Computed values

| Crystal | Functional | Remark | Kubo-Greenwood resistivity at 300 K [μΩ·cm] |
|---|---|---|---|
| amorphous Ni51Cu30P19 | r2SCAN | a learned potential made the glass | 135 |